Calculated properties

| Formula | Symmetry | Method | Remark | Result |
|---|---|---|---|---|
| Ge<sub>2</sub>SbAsTe<sub>5</sub> | P3m1, #156 | rev-vdW-DF2 | - | cell volume (9 atoms) 259.3 Å³; volume per atom 28.81 Å³ |
| TiVRh | P2/c | HSE06 | - | cell volume (Z = 8) 342.3 Å³ |
| scandium indium nitride Sc<sub>2</sub>InN<sub>3</sub> | P-3m1, #164 | r²SCAN | - | unit cell volume 424.1 Å³; number of atoms in the cell 36 |
| Ti<sub>2</sub>CuAl<sub>3</sub> intermetallic | P6<sub>3</sub>/mmc, #194 | EAM (force field) | doubtful: it relaxed to a cell whose proportions differ from the given one's by over 8% | cell volume V (12 atoms) 193.2 Å³ |
| barium zirconate | P6<sub>3</sub>/mmc, #194 | r²SCAN | - | volume of the conventional unit cell 463.8 Å³; number of formula units Z 6; volume per atom 15.46 Å³ |
| La2Cu3Zn4Ga | P-4m2 | r²SCAN | - | unit cell volume 185.1 Å³; number of formula units Z 1; volume per atom 18.51 Å³ |
| calcium bismuth bromide Ca<sub>2</sub>BiBr | R-3m, #166 | r2SCAN+rVV10 | - | conventional cell volume (hexagonal axes) 386.5 Å³; number of atoms in the cell 12 |
| LuZn<sub>3</sub>Ga intermetallic | I4mm, #107 | r²SCAN | - | conventional cell volume (10 atoms) 171.9 Å³ |
| SrZr2VN5 | P21 | r²SCAN | - | unit cell volume 231.8 Å³; number of atoms in the cell 18 |
| TaPtSi | P21/m | PBEsol | - | volume of the unit cell 91.14 Å³; number of formula units Z 2 |
| Al<sub>3</sub>Ga<sub>2</sub>BAs<sub>6</sub> | P3m1, #156 | PBE | - | cell volume (Z = 1) 266.1 Å³ |
| Ca<sub>2</sub>N<sub>2</sub>H | C2/c, #15 | HSE06 | - | volume of the conventional unit cell 296.3 Å³; number of formula units Z 4 |
| gallium oxide | R-3, #148 | GFN1-xTB (tight binding) | - | unit cell volume (hexagonal axes) 322.9 Å³; number of atoms in the cell 30; volume per atom 10.76 Å³ |
| Ru<sub>4</sub>PtNi intermetallic | Cmmm, #65 | PBEsol | - | cell volume V (12 atoms) 158.8 Å³; volume per atom 13.23 Å³ |
| CsNiRhCl6 | P-31m | rev-vdW-DF2 | - | volume of the conventional unit cell 509.2 Å³; number of formula units Z 2 |
| Co<sub>2</sub>Pt<sub>2</sub>NiAl intermetallic | P4mm, #99 | PBEsol | - | volume of the conventional unit cell 74.24 Å³; number of formula units Z 1; volume per atom 12.37 Å³ |
| Pt<sub>2</sub>Sn intermetallic | I4/mmm, #139 | r²SCAN | - | volume of the conventional unit cell (Z = 2) 115.6 Å³ |
| Ta3V3Co10 | Imm2 | PBEsol | - | unit-cell volume 378.4 Å³; number of atoms in the cell 32; volume per atom 11.83 Å³ |
| CoCu<sub>3</sub> intermetallic | Cmmm, #65 | PET-OMat-S (machine-learned potential) | - | unit cell volume (Z = 2) 92.39 Å³ |
| Ni<sub>2</sub>AuSn intermetallic | Amm2, #38 | SevenNet-0 (machine-learned potential) | doubtful: it relaxed to a cell whose proportions differ from the given one's by over 8% | unit cell volume 247.9 Å³; number of atoms in the cell 16 |
| AgAlSnTe2S2 | C2 | MACE-MPA-0+D3(BJ) (machine-learned potential) | - | volume of the unit cell 386.2 Å³; number of formula units Z 2 |
| B3 titanium carbide | - | SevenNet-l3i5 (machine-learned potential) | - | volume of the conventional unit cell 105.9 Å³; number of formula units Z 4 |
| SrLaNi3CuP4 | Pmm2 | r²SCAN | - | volume of the conventional unit cell (10 atoms) 156.8 Å³ |
| Sc<sub>2</sub>Ag<sub>3</sub> intermetallic | I4/mmm, #139 | GAM | - | unit cell volume 207.2 Å³; number of atoms in the cell 10 |